Simulation summary

r2SCAN+rVV10 gives the 237Np Mössbauer spectrum of CsAuNpTe3 (Cmcm) an isomeric shift of Np referred to NpAl2 of 9 mm/s.

r2SCAN+rVV10 gives the 237Np Mössbauer spectrum of K4YNp3S8 (R-3m) an isomeric shift of Np referred to NpAl2 of 22 mm/s.

DFT (r2SCAN) predicts that the 237Np Mössbauer spectrum of Cs2KNpCl6 (R-3m) has an isomeric shift of Np referred to NpAl2 of 29 mm/s.